Calculated properties

Ca₆RhPd [C2/m, #12]; r2SCAN+rVV10; basal spacing of the crystal 5.86 Å; nearest atom-pair distance across the interlayer gap 3.95 Å
C₅H₃CdN₅O₂ [P2₁/c, #14]; r2SCAN+rVV10; basal spacing of the crystal 11.36 Å; nearest atom-pair distance across the interlayer gap 2.27 Å
Ba4PtN [C2/m]; r2SCAN+rVV10; basal spacing of the crystal 7.48 Å; nearest atom-pair distance across the interlayer gap 4.89 Å